First-principles data

1. Y5Si2As2 (Cmce): DFT-r2SCAN formation energy from the elements -1.22 eV atom⁻¹
2. SrMnRhO6 (P312): DFT-r2SCAN size of the O NMR quadrupolar coupling CQ 3.20 MHz, highest O NQR frequency 0.899 MHz
3. NiAu2Zn (Fm-3m): DFT-r2SCAN absorption cross section per unit volume of a small sphere in water from 400 to 700 nm 21 μm²/μm³, absorption cross section per unit volume of a small sphere in water from 700 to 1350 nm 5.2 μm²/μm³
4. Ce2H4S (R-3m): r2SCAN shifted to the HSE06 gap direct absorption edge (α = 10 μm⁻¹) 2.74 eV, absorption coefficient at 589 nm from direct transitions 0.00 per μm